DFT results

According to PBE+D3(BJ), TiSnP2I2 (Pm) has a conventional cell volume of 153.6 Å³ and a number of atoms in the cell of 6.
At the PET-OMAD-S (machine-learned potential) level, AlCu₃Nb (Cmcm, No. 63) shows a volume of the conventional unit cell of 265.7 Å³ and a number of formula units Z of 4.
At the SevenNet-0 (machine-learned potential) level, ZrTaAlC (Imm2) shows a cell volume (32 atoms) of 514.5 Å³.
At the DFT (PBE) level, TmMn6Al6 (Immm) shows a volume of the unit cell (26 atoms) of 374.7 Å³.
According to rev-vdW-DF2, Al3B3N4As2 (P3m1) has a cell volume of 136.0 Å³, a number of atoms in the cell of 12 and a volume per atom of 11.33 Å³.
According to SevenNet-l3i5 (machine-learned potential), RbK2TlCl4 (P2/m) has a cell volume (8 atoms) of 275.0 Å³ and a volume per atom of 34.38 Å³.
At the DFT (PBEsol) level, Ti₂NbHfSi₄ (Pmmm, No. 47) shows a unit-cell volume (Z = 1) of 122.2 Å³.
At the DFT-LDA level, InSc₂BN₄ (Cmmm, No. 65) shows a volume of the unit cell (Z = 2) of 164.2 Å³ and a volume per atom of 10.27 Å³.
According to r2SCAN meta-GGA, Pb₅SeS₄ (I4/m, No. 87) has a unit cell volume of 544.6 Å³ and a number of formula units Z of 2.
At the MACE-MPA-0 (machine-learned potential) level, ordered PbSe₀.₆Te₀.₄ (R3m, No. 160) shows a cell volume (hexagonal axes, 30 atoms) of 1255 Å³ and a volume per atom of 41.84 Å³.
According to revPBE, body-centered cubic gold has a conventional cell volume (2 atoms) of 37.48 Å³.
At the DFT (PBEsol) level, Nb₃Si₅C₈ (P3m1, No. 156) shows a unit-cell volume of 187.5 Å³ and a number of formula units Z of 1.